First-principles data

With r²SCAN, we obtain for Sc5Ag4In (space group P4/mmm) a DOS within ~0.2 eV of EF of 0.719 states/eV per atom.
With r2SCAN+rVV10, we obtain for Tl2CaO2 (space group R-3m) a heat of formation of -1.74 eV per atom.
Calculations on orthorhombic In5NP3As (space group Imm2, No. 44) (under uniaxial strain of -3% in the [100] direction, other dimensions fixed) with GFN1-xTB (tight binding) (remark: without LO-TO splitting) yield an ω_max(Γ) of 398 cm⁻¹.
Calculations on MgCd3Se3Te (space group Pmm2) with SOGGA yield a DOS within ~0.2 eV of EF of 0.199 states/eV per atom.